Crystal & Symmetry & Case & Method & Result \\
\hline
Ba5Si8O21 & C2/c & temperature: 300 & PET-MAD, anharmonic (SCPH), static frequency at 300 K, on a structure that the potential relaxed and DFT didn't & static SCPH frequency of the lowest zone-center optical mode at 300 K using an MLIP -30 cm⁻¹ \\
ScV2Pt9 & P4/mmm & - & r2SCAN & Sc 3d partial density of states at the Fermi level per eV per Sc atom 0.12; V 3d partial density of states at the Fermi level per eV per V atom 1.74; Pt 5d partial density of states at the Fermi level per eV per Pt atom 0.72 \\